DFT results

Crystal & Symmetry & Functional & Conventional cell volume [Å³] & Number of atoms in the cell & Volume per atom [Å³] \\
\hline
PbCd4Se5 & I4/mmm & PBEsol & 471.8 & 20 & 23.59 \\